First-principles data

Formula; Space group; Theory; Calculated minimum direct band gap [eV]
ScTiO3; #148; r2SCAN+U; 1.44
La6Gd2O11; #194; HSE06 hybrid DFT; 0.98